DFT results

cubic AlP (110)/cubic CuCl (110) stack; DFT-HSE06 (remark: this method missed its lab check); valence offset (film less substrate): 0.11 eV; conduction offset (film less substrate): 0.02 eV
Zn3WN4 in I-42m; DFT-HSE06; electronic permittivity: 5.95; refractive index: 2.44; birefringence: 0.003; reflectance below the gap: 0.175; electronic polarisability: 14.4 Å³ per formula unit
monoclinic Y3CoBi in No. 11; r2SCAN+rVV10; plasma frequency: 2.20 eV; rms Fermi velocity: 2.56 ×10⁵ m/s; resistivity times mean free path: 28.6 ×10⁻¹⁶ Ω m²; lowest plasma frequency: 1.44 eV; highest plasma frequency: 3.10 eV; resistivity times mean free path along best axis: 14.7 ×10⁻¹⁶ Ω m²
orthorhombic Hf2ZrN(110) in No. 65, Zr termination above Hf; DFT-r2SCAN; work function: 3.12 eV
tetragonal Sc2SbTe(100) in No. 123, a half-occupied layer of ScSb termination above ScTe; r2SCAN+rVV10; outer atoms move out from slab middle (Sc): -0.39 Å; outer atoms move out from slab middle (Sb): 0.10 Å
Cu6SnWSe8 in F-43m, W on Sn's site; r2SCAN with HSE06 band edges (remark: further charges may be stable); unpaired electrons (charge +2): 0.00; unpaired electrons (charge +1): 1; unpaired electrons (charge 0): 2
tetragonal Co5Ni3 in No. 119; DFT-r2SCAN; permittivity at 633 nm (ε1): -9.1; permittivity at 633 nm (ε2): 20
NiRuZnAl in F-43m; DFT-r2SCAN; interband ε2 (0.5 eV): 19; interband ε2 (0.75 eV): 20; interband ε2 (1 eV): 23; interband ε2 (1.25 eV): 24; interband ε2 (1.5 eV): 20; interband ε2 (2 eV): 17
zinc-blende CdS in No. 216, under uniaxial strain of +2.4% in the [111] direction; DFT-r2SCAN; static dielectric constant: 9.2 [measured: unstrained CdS (P63mc): static permittivity = 8.7 (300 K)]
hexagonal TaSi2 (0001) on a rhombohedral ZnSnF6 (01-12) substrate; r2SCAN+rVV10 (remark: this method failed a lab check: work of separation); work of separation: 1.19 J/m²
tetragonal MgFePd6 in No. 123; DFT-r2SCAN (remark: metallic, and in good metals electrons carry most of the heat); bulk over shear modulus: 3.05; longitudinal sound speed: 4.78 km/s; transverse sound speed: 2.28 km/s; mean sound speed: 2.57 km/s; Debye temperature: 311 K; minimum lattice thermal conductivity: 0.86 W/(m K)
monoclinic CsTl2HgBr6 in No. 8; r2SCAN+rVV10; nearest neighbours (Hg–Br): 2.54 Å; nearest neighbours (Tl–Br): 2.88 Å; nearest neighbours (Cs–Br): 3.61 Å
monoclinic Be2Zn3CdSe2Te4 in No. 5, under uniaxial strain of +2% in the [100] direction; DFT-PBEsol; energy relative to the unstrained cell: 1.543 meV/atom; uniaxial stress, positive in tension: 1.015 GPa
tetragonal CuZn2AlS4 in No. 121, substitutional F on the S site, growth conditions giving the lowest defect formation energy; r2SCAN with HSE06 band edges; formation energy with Fermi level at valence band top (charge +1): 0.55 eV; formation energy with Fermi level at valence band top (charge -1): 4.70 eV
Sc2Pt3Zn2 in C2/m; DFT-r2SCAN; formation energy: -0.98 eV/atom
triclinic C10H13BrO4S in No. 2; r2SCAN+rVV10; electrons per atom (filled shells, C 2p): 2.8; band centre from the valence band top (filled shells, C 2p): -4.63 eV; electrons per atom (filled shells, H 1s): 0.7; band centre from the valence band top (filled shells, H 1s): -4.83 eV; electrons per atom (filled shells, O 2p): 4.6; band centre from the valence band top (filled shells, O 2p): -3.37 eV
RhF3 in Pnma; DFT-HSE06; computed band gap: 2.99 eV
monoclinic Cs2(H3PO4)(SeO4) in No. 14; DFT-r2SCAN; formation energy: -1.61 eV/atom
tetragonal Mg4SnSb in No. 123; DFT-HSE06; computed band gap: 0.00 eV
diamond cubic Si, interstitial Ni complexed with Bi at a substitutional site; DFT-HSE06; transition level above valence band (+1/0): 1.05 eV; transition level below conduction band (+1/0): 0.10 eV
CaLa3Sn12 in P4/mmm; DFT-r2SCAN; states at Fermi level with spin-orbit coupling: 0.59 per eV per atom
monoclinic AgIr(SO4)2 in No. 12, substitutional C on the O site, Wyckoff position 8j (0.02, 0.26, 0.29), chemical potential limit giving the lowest defect formation energy; r2SCAN with HSE06 band edges; formation energy with Fermi level at valence band top (charge +1): 3.76 eV; formation energy with Fermi level at valence band top (charge 0): 4.54 eV; formation energy with Fermi level at valence band top (charge -1): 6.80 eV
trigonal NaLaMgH6 in No. 143; DFT-HSE06; computed band gap: 4.12 eV
trigonal K2MgPd3S2 in No. 164; DFT-r2SCAN; volume: 26.0 Å³/atom
ZrAl3-type Pd3Tl in I4/mmm; r2SCAN+SOC (remark: The undoped crystal's own electrons and holes change the coefficient by 10 μV/K or more up to 10²¹ per cm³ at 300 K, up to 10²¹ at 600 K and up to 10²¹ at 900 K, and the second set's often at heavier doping and lower temperature too. Those values, of which some even have their sign reversed, hang on the overlap, and on giving electrons and holes the same relaxation time); undoped Seebeck coefficient with scattering by density of states (300 K): -23 μV/K; undoped Seebeck coefficient with scattering by density of states (600 K): -39 μV/K; undoped Seebeck coefficient with scattering by density of states (900 K): -44 μV/K
triclinic C7H7Cl2NO2S in No. 2; r2SCAN+rVV10; quadrupole coupling size (S): 7.70 MHz; highest NQR line (S): 3.94 MHz
Cu5(NH3)4(CN)6 in P21/c; r2SCAN+rVV10; nearest neighbours (N–H): 1.02 Å; nearest neighbours (C–N): 1.17 Å; nearest neighbours (Cu–C): 1.84 Å; nearest neighbours (Cu–N): 1.90 Å
monoclinic Cu2CrTe3 in No. 12; DFT-r2SCAN; formation energy: -0.23 eV/atom
tetragonal Mg30CoMnO32 in No. 123; r2SCAN+U; volume: 9.4 Å³/atom
monoclinic CsAsF4 in No. 4; DFT-r2SCAN; energy above hull: 0.0 meV/atom; cohesive energy: 3.76 eV/atom; density: 3.76 g/cm³
CsNbO(P2O7) in P21/c; DFT-r2SCAN; energy above hull: 15 meV/atom; cohesive energy: 5.65 eV/atom; density: 3.40 g/cm³
rhombohedral ScNi12B6 in No. 166; DFT-r2SCAN; field gradient Vzz (Sc): -2.39 ×10²¹ V/m²; field gradient's asymmetry (Sc): 0.00; quadrupole coupling size (Sc): 12.7 MHz; highest NQR line (Sc): 2.72 MHz; field gradient Vzz (B): 0.62 ×10²¹ V/m²; field gradient's asymmetry (B): 0.51